rhombohedral Al2O3(01-12) on a CuInSe2(101) substrate was studied in r2SCAN+rVV10, where its interfacial work of separation equals 0.459 J/m2, its shortest interatomic distance across the interface equals 2.22 Å and its interface dipole equals -0.941 eV.
Rb2Li2PbO4 [C2/m] was studied in DFT (r2SCAN), where its closest Li–O contact distance equals 1.93 Å, its closest Pb–O contact distance equals 2.18 Å and its closest Rb–O contact distance equals 2.95 Å.
The (20-3) surface of Mn2TaS6 [C2/m] (ending in S (out of TaS2) over S (out of MnS2), MnS (out of MnS2), TaS (out of TaS2) and S) was studied in r2SCAN+rVV10, where its surface energy per unit area equals 0.31 J/m2.
Within hybrid DFT (HSE06), TlBa2Cu2AmO7 [Pmm2] is found to have a calculated energy band gap of 1.55 eV.
Ba(H2S)(SH)2 [Pmc21] was studied in r2SCAN+rVV10 shifted to the HSE06 gap, where its lowest photon energy with direct absorption coefficient α_dir ≥ 1 μm⁻¹ equals 4.96 eV, its calculated onset energy in excess of the band gap Eg equals 0.10 eV, its lowest photon energy with direct absorption coefficient α_dir ≥ 10 μm⁻¹ equals 5.34 eV, its α_direct at λ = 589 nm equals 0.00 per μm and its η_max of an ideal 0.5 μm thick solar cell (direct transitions only) equals 0.0 %.
C2F3N [Cmc21] (at 3 GPa) was studied in DFT-LDA, where its calculated energy band gap equals 6.73 eV.
Within hybrid DFT (HSE06), the (100) surface of Mg3HgS4 [P-43m] (ending in Hg (out of MgHg) over 2 S, from the bulk band edges) is found to have a surface electron affinity of 3.89 eV.
SrIn2O4(001)/BAs(110) was studied in r2SCAN+rVV10 with HSE06 band edges, where its VBO (SrIn2O4 relative to BAs) equals -3.57 eV and its CBO (SrIn2O4 relative to BAs) equals -1.84 eV.
Within r2SCAN+rVV10, In7Te10 [R32] is found to have a B0 of 20 GPa.
Within hybrid DFT (HSE06), C20H18CdN8O10 [P-1] is found to have a calculated direct band gap of 2.52 eV and a calculated E_gap with SO coupling of 2.46 eV.
Within DFT (r2SCAN), Sc2Si3 [Immm] (on the lattice of Sc2Ge3) is found to have a mean distance to the closest neighbouring atom of 2.673 Å and a mean radius of the first coordination shell around the silicon site of 2.796 Å.
Within TASK, Hg3CdS2Se2 [Cmm2] is found to have a reciprocal of the direction-averaged inverse hole effective mass of 0.139 m_0.
Within DFT (r2SCAN), BaSr2Ga2Al3 [P63/mmc] is found to have a CIELAB lightness L* of 79, an a* of 0.00, a yellowness (b*) of 4 and a colour coordinate C* (CIELAB) of 4.
Within r2SCAN+SOC, Ti2Mn2RhIrAl2 [P-4m2] is found to have an orbital magnetic moment of titanium with spins along c of 0.002 μ_B, an orbital magnetic moment of iridium with spins along c of 0.003 μ_B and a Ti orbital moment for magnetization along the a axis of 0.000 μ_B.
Within DFT (r2SCAN), Cr8Mn [I4/mmm] is found to have an enthalpy of formation of 0.02 eV atom⁻¹.
Cs3FeO3 [P21/c] was studied in r2SCAN+U, where its DOS effective mass md* of the conduction band equals 0.69 m_0, its CB effective density of states at 300 K equals 1.4e+19 cm^-3, its energy of the next same-spin conduction band above the lowest conduction band equals 0.08 eV, its effective hole mass for density of states calculations equals 21 m_0, its effective density of states for holes at T = 300 K equals 2.3e+21 cm^-3 and its splitting between the top valence band and the next same-spin band equals 0.00 eV.
Within BLYP, Tl2NbO3F [I4mm] (remark: doubtful: it includes the strain energy of another functional's geometry) is found to have an enthalpy of formation of -2.12 eV atom⁻¹.
LiTlCl2 [Cmcm] ((010)-plane biaxial strain: +3%) was studied in DFT (r2SCAN), where its energy relative to the unstrained structure equals 3.653 meV atom⁻¹ and its average in-plane stress (tensile positive) equals 0.737 GPa.
Within GLLB-SC, BaSiS3 [C2/m] (fixed BaSiSe3 cell) is found to have a reciprocal of the direction-averaged inverse hole effective mass of 2.285 m_0.
Within hybrid DFT (HSE06), YBiO2Br2 [P4mm] is found to have a calculated energy band gap of 3.44 eV.
MgCdZn4Te6 [P3m1] was studied in hybrid DFT (HSE06), where its calculated energy band gap equals 1.85 eV.
Within rVV10, ZrWS2Te2 [P3m1] (at 2 GPa) is found to have a lowest zone-center optical phonon frequency (negative if imaginary) of 25.42 1/cm.
An atomically thin sheet of chromium silicon telluride (CrSiTe3) [R-3] (thickness of 2 layers) was studied in r2SCAN+D3(BJ), where its energy of cleavage equals 0.34 J/m2.
GdCuAs2 [P4/nmm] was studied in DFT (PBEsol), where its electrical resistivity at 300 K equals 24.0 μΩ cm.
Within DFT (r2SCAN), Ca3Au7Si2 [P2/m] is found to have an occupation n_5d per Au atom of 9.7, a gold 5d band centre (filled states only, Fermi level at zero) of -4.80 eV, an occupation n_3p per Si atom of 3.5 and a silicon 3p band centre (filled states only, Fermi level at zero) of -3.65 eV.
Sr3As2S6 [C2/c] was studied in hybrid DFT (HSE06), where its calculated energy band gap equals 1.89 eV.
C22H29BO4 [P1] was studied in r2SCAN+rVV10, where its EFG tensor eigenvalue Vzz for B equals 3.09 ×10²¹ V/m², its B-site field-gradient asymmetry parameter equals 0.48, its B quadrupolar coupling constant CQ (absolute value) equals 3.03 MHz and its highest zero-field quadrupole resonance frequency of the B nuclei equals 1.57 MHz.
Zr3Pt4As4 [I-42m] was studied in DFT (r2SCAN), where its cell volume per atom equals 20.8 Å3/atom.
Within a learned potential, amorphous SiO2–Al2O3 (85.7 mol% SiO2, 14.3 mol% Al2O3) is found to have a mass density of 2.287 g/cm^3, a number density of 68.502 atoms/nm³ and a coordination number averaged over all cations of 4.022.
Within DFT (r2SCAN), Fe6Ge2P [P-62m] is found to have a density of states at the Fermi level of 0.50 per eV per atom.
C6H5Cl2NaO4S [P21/c] was studied in r2SCAN+rVV10, where its E_hull equals 225 meV atom⁻¹, its cohesive energy per atom equals 4.66 eV atom⁻¹ and its ρ equals 1.89 g/cm^3.
Within r2SCAN+rVV10 shifted to the HSE06 gap, NaInSnS4 [I-4] is found to have an ordinary index no at 589 nm (E ⊥ c) of 2.39 and a refractive index n in the crystallographic c direction at λ = 589 nm of 2.26.